Calculations on Ge2Sb2Te3Se2 in P-3m1 with vdW-DF-cx yield a net magnetic moment of 0.00 μB/formula unit.
Calculations on Fe2Pd5V in #55 with DFT-r2SCAN yield a magnetic moment of 5.01 μB per formula unit.
With DFT-PBE, we obtain for CoNiCu in Fmm2 (remark: another spin order may be lower) a total spin moment of 2.22 μB per formula unit.
Calculations on AlBaGeH in #156 with r²SCANh yield a magnetic moment of 0.00 μB/formula unit.